Computed values

| Compound | Space group | Theory | min. optical phonon freq. at Γ (imag. as negative) [cm^-1] |
|---|---|---|---|
| RaAs$_2$O$_6$ | No. 162 | PET-MAD-S 1.6 (machine-learned potential) | 87.77 |